| formula | space group | case | functional | RPBE Ead(COOH) [eV] |
|---|---|---|---|---|
| In3Te2 | R-3m, rhombohedral | (0001) surface | RPBE | 0.48 |